First-principles data

r²SCAN run on tetragonal Al3HfZr12 (No. 123) finished: magnetic moment = 0.00 μB per atom
HSE06 run on WNi7 (Fm-3m) (remark: doubtful) finished: magnetic moment = 0.27 μB per atom
r2SCAN+U+rVV10 run on monoclinic cesium hexachlorotungstate(V) (No. 15) finished: magnetic moment = 0.00 μB per atom
LAK run on Ruddlesden–Popper Sr3V2O7 (I4/mmm) finished: magnetic moment = 0.17 μB per atom
r²SCAN run on hexagonal BCo4La (No. 191) finished: magnetic moment = 0.71 μB per atom [expt.: saturation moment per atom = 0.533 μB (CeCo4B type)]
PBEsol run on tetragonal Co4NiPdY6 (No. 139), -2.4% uniaxial strain along [100] finished: magnetic moment = 0.12 μB per atom
PBEsol run on rhombohedral AuCrTe2 (10-10) surface (No. 166), 4.6 Å film finished: magnetic moment = 0.77 μB per atom
r2SCAN+rVV10 run on triclinic C8H20N14Ni (No. 2) finished: magnetic moment = 0.05 μB per atom
r2SCAN+rVV10 run on triclinic C14H14Mn2NO8P (No. 2) finished: magnetic moment = 0.00 μB per atom
r²SCAN run on NaCuMnSe2S (Cmcm) finished: magnetic moment = 0.52 μB per atom
HISS run on monoclinic Co3Ga2Sn2 (No. 12) finished: magnetic moment = 0.46 μB per atom
r2SCAN+rVV10 run on Pt3Te22 (Cm) finished: magnetic moment = 0.00 μB per atom
r2SCAN+U run on tetragonal Co12Cu5MgO24 (No. 119) (remark: the magnetic order is undecided) finished: magnetic moment = 0.02 μB per atom
PBEsol+SOC run on tetragonal Fe2Ni2Pd (No. 127) finished: magnetic moment = 1.47 μB per atom
r²SCAN run on ε′-iron monohydride finished: magnetic moment = 1.29 μB per atom [expt.: FeH (ε' (double hcp), P63/mmc): saturation moment per atom = 1.1 μB (0 K, approximate, x about 1)]
r²SCAN run on orthorhombic H8Li5Mn (No. 65) finished: magnetic moment = 0.00 μB per atom